| Formula | Space group | Case | Functional | Remark | Result |
|---|---|---|---|---|---|
| orthorhombic MgPb2S2Se | Immm | - | r²SCAN | - | hole mass (harmonic mean over directions) 0.255 m_e |
| triclinic Sr2Pb4O4BrCl3 | P1 | -3% biaxial strain in the (001) plane | r2SCAN+rVV10 | - | hole mass (harmonic mean over directions) 2.058 m_e; energy relative to the unstrained cell 8.605 meV/atom; mean in-plane stress, positive in tension -1.844 GPa |
| rhombohedral KNbO3 | R3m | -1.5% biaxial strain in the (11-20) plane | r²SCAN | doubtful | hole mass (harmonic mean over directions) 1.538 m_e |
| orthorhombic GaBN2 | Aem2 | at 4 GPa | rev-vdW-DF2 | doubtful | hole mass (harmonic mean over directions) 1.031 m_e |
| orthorhombic Na2SnGeTe4 | Fmm2 | - | r²SCAN | doubtful | hole mass (harmonic mean over directions) 0.609 m_e |
| monoclinic Mg2Sb2SeS3I2 | Cm | - | LDA | - | hole mass (harmonic mean over directions) 0.617 m_e; energy of mixing from MgSbSe2I and MgSbS2I in the C2/m structure -1.124 meV/atom |
| monoclinic Sr2Ca2Mg2AsP3 | Cm | - | HSE06 | - | hole mass (harmonic mean over directions) 0.411 m_e; highest zone-centre vibration of the computed cell 343.8 cm⁻¹; energy of mixing from SrCaMgP2 and SrCaMgAs2 in the Cmc21 structure 2.759 meV/atom |
| monoclinic SrPbZr3O8 | Cm | - | PBEsol | doubtful | hole mass (harmonic mean over directions) 1.348 m_e |
| tetragonal CuMn2InS4 | I-42m | - | LDA | - | hole mass (harmonic mean over directions) 1.546 m_e; largest spin moment on one atom 4.488 μB |
| tetragonal KAu2P | I-42d | +1.5% biaxial strain in the (001) plane, other dimensions held | vdW-DF-C09 | - | hole mass (harmonic mean over directions) 0.284 m_e |
| rhombohedral SrAl2TiO6 | R32 | - | PBEsol | - | hole mass (harmonic mean over directions) 1.332 m_e |
| rhombohedral MgGeS3 | R-3 | - | r²SCAN | - | hole mass (harmonic mean over directions) 0.693 m_e |
| trigonal BaVSbO6 | P312 | - | r²SCAN | - | hole mass (harmonic mean over directions) 1.997 m_e; median energy of the optical transitions 6.215 eV |
| La4H8Br3Cl | Pm | - | BEEF-vdW | - | hole mass (harmonic mean over directions) 0.702 m_e; energy of mixing from LaH2Br and LaH2Cl in the R-3m structure 0.585 meV/atom |
| RbTaSI2Cl2 | C2 | - | PBEsol | - | hole mass (harmonic mean over directions) 1.788 m_e; shear modulus (Hill average) 5.36 GPa; Young's modulus (Hill average) 13.02 GPa; highest zone-centre vibration of the computed cell 441.0 cm⁻¹; Poisson's ratio (Hill average) 0.215; longitudinal speed of sound in a polycrystal 1.846 km/s |
| monoclinic Cs2HOCl | P2_1/m | - | HISS | doubtful | hole mass (harmonic mean over directions) 3.295 m_e |